When Cd5Hg3S8 [P3m1] (P3m1 order with 38% unlike pairs) is calculated with TPSSh (remark: doubtful: it includes the strain energy of another functional's geometry), the relative energy vs. the P3m1 ordering with 25% heteroatomic pairs is 0.321 meV per atom.

When CaI2·2H2O [C2/m, monoclinic] is calculated with r2SCAN+rVV10, the E_hull is 3 meV per atom, the crystal binding energy relative to isolated atoms is 3.59 eV per atom, the theoretical density is 3.10 g/cm^3 and the formation energy per atom including spin-orbit coupling is -1.346 eV per atom.